Calculated properties

r2SCAN+rVV10 predicts that tetragonal Bi3 La4 N2 Sr2 in I4/mmm, tetragonal has a La 5d orbital occupancy per atom of 1.8, a band center ε_5d − E_F of occupied La states of -2.50 eV, a La 4f orbital occupancy per atom of 0.2, a band center ε_4f − E_F of occupied La states of -1.96 eV, a Bi 6s orbital occupancy per atom of 1.7 and a band center ε_6s − E_F of occupied Bi states of -10.64 eV.

r2SCAN+U predicts that tetragonal Co2 K6 O5 in P4_2/mnm, tetragonal has a K 3p orbital occupancy per atom of 5.9, a potassium 3p band centre (filled states only, valence band top at zero) of -13.89 eV, a Co 3d orbital occupancy per atom of 7.2, a cobalt 3d band centre (filled states only, valence band top at zero) of -2.98 eV, an O 2p orbital occupancy per atom of 5.3 and an oxygen 2p band centre (filled states only, valence band top at zero) of -2.23 eV.

r2SCAN predicts that monoclinic Au1 Co1 Hf4 P2 in Pm, monoclinic has a Hf 5d orbital occupancy per atom of 3.1, a band center ε_5d − E_F of occupied Hf states of -2.59 eV, a Co 3d orbital occupancy per atom of 7.9, a band center ε_3d − E_F of occupied Co states of -2.00 eV, an Au 5d orbital occupancy per atom of 9.4 and a band center ε_5d − E_F of occupied Au states of -6.03 eV.

r2SCAN predicts that rhombohedral In1 Rh1 Sc4 Zn2 in R-3m, rhombohedral has a Sc 3d orbital occupancy per atom of 2.0, a band center ε_3d − E_F of occupied Sc states of -1.84 eV, a Rh 4d orbital occupancy per atom of 8.4, a band center ε_4d − E_F of occupied Rh states of -2.78 eV, a Zn 3d orbital occupancy per atom of 9.9 and a band center ε_3d − E_F of occupied Zn states of -7.37 eV.